Calculated properties

DFT (r2SCAN) run on CoPt4Cu2 (space group Cmmm) finished: formation energy = -0.08 eV/atom
r2SCAN+rVV10 with HSE06 band edges run on Ir(001) on Ta2O5(111) finished: electron barrier = 1.53 eV
r2SCAN+rVV10 run on V2Se9 (space group C2/c), neutral missing vanadium atom, V-rich conditions finished: unrelaxed formation energy = 5.15 eV, change of net moment = 1 μB
DFT (r2SCAN) run on Ti3Ni2Ga (space group Fd-3m) finished: magnetic moment = 0.26 μB/atom
hybrid DFT (HSE06) run on Mg3Al3N5 (space group P21/c) finished: computed least direct gap = 3.40 eV, density = 3.03 g/cm³, energy above competing phases = 20 meV/atom [measured: Mg3Al3N5 (hexagonal): density = 3.05 g/cm³]
DFT (PBEsol) run on ordered ScAl0.5Ga0.5 (space group P4/mmm), at the lattice parameters of Sc2ZnGa finished: computed band gap = 0.00 eV
hybrid DFT (HSE06) run on KPt2S3 (space group R-3m), fluorine substituting for sulfur finished: transition level above valence band (+1/0) = 0.93 eV, transition level below conduction band (+1/0) = 1.18 eV, transition level above valence band (0/-1) = 1.64 eV, transition level below conduction band (0/-1) = 0.47 eV
DFT (r2SCAN) run on Sc2Tl (space group P63/mmc) finished: field gradient Vzz (Tl) = 7.32 ×10²¹ V/m², field gradient's asymmetry (Tl) = 0.23
DFT (r2SCAN) run on BaGeO2(SO4) (space group P21/m) finished: density = 4.54 g/cm³, energy above competing phases = 134 meV/atom, cohesive energy = 4.99 eV/atom
r2SCAN+rVV10 run on C4H7NO4 (space group P21) finished: isochoric specific heat at 298 K = 1.09 J/(g K)
r2SCAN+rVV10 run on FrH2Cl3 (space group C2/c) finished: electron effective mass = 0.38 m_e
r2SCAN with spin–orbit coupling run on Y2Ge2O7 (space group C2/m), hole carriers finished: Seebeck coefficient at 600 K (doping 1e+18 per cm³) = 800 μV/K, Seebeck coefficient at 600 K (doping 1e+19 per cm³) = 602 μV/K, Seebeck coefficient at 600 K (doping 1e+20 per cm³) = 404 μV/K, Seebeck coefficient at 600 K (doping 1e+21 per cm³) = 211 μV/K
hybrid DFT (HSE06) run on MgIn2O4 (space group Cmce) finished: formation energy = -1.84 eV/atom
r2SCAN+rVV10 run on WMoSeS3 (space group P3m1) finished: isochoric specific heat at 298 K = 0.283 J/(g K)
DFT (r2SCAN) run on YbIr (1 1 0) surface (space group Pm-3m), 11.6-Å-thick slab finished: surface energy = 1.53 J/m2
DFT (r2SCAN) run on Lu4Al3N7 (space group R3m) finished: bulk modulus = 210 GPa
HSE12 run on CaYPTe (space group R3m) finished: computed band gap = 1.26 eV
PET-MAD-S 1.6 (machine-learned potential) run on Ga5AlN2P4 (space group Cm), neutral phosphorus antisite on the gallium site (site 5 of 5), 36-atom supercell, referenced to the pure elements finished: formation energy = 1.88 eV
r2SCAN+rVV10 run on AgAu5Se3 (space group P21/m) finished: density = 11.50 g/cm³, energy above competing phases = 37 meV/atom, cohesive energy = 3.42 eV/atom, states at Fermi level = 0.13 per eV per atom
r2SCAN+U shifted to the HSE06 gap run on Ca2V3O8 (space group P63) finished: onset of direct absorption at 1 per μm = 3.16 eV, computed onset above band gap = 0.11 eV, onset of direct absorption at 10 per μm = 4.54 eV, direct absorption at 589 nm = 0.00 per μm, efficiency of an ideal solar cell 0.5 μm thick by direct absorption = 2.9 %
DFT (r2SCAN) run on ZrBeCd (space group Cmcm) finished: reflectance (450 nm) = 65 %, reflectance (550 nm) = 65 %, reflectance (633 nm) = 61 %, reflectance (650 nm) = 60 %
DFT (r2SCAN) run on Ti2TaB4 (space group Immm) finished: interband ε2 (0.5 eV) = 26, interband ε2 (0.75 eV) = 29, interband ε2 (1 eV) = 29, interband ε2 (1.25 eV) = 28, interband ε2 (1.5 eV) = 26, interband ε2 (2 eV) = 21
hybrid DFT (HSE06) run on pyrite-type RhSe2 finished: computed band gap = 0.00 eV [measured: RhSe2 (phase not stated): optical gap = 0.6 eV (298 K)]
CHGNet 0.3.0 (machine-learned potential) run on Ag6AsPO8 (space group R3), -4.5% biaxial strain in the (10-10) plane finished: volume = 14.4 Å³/atom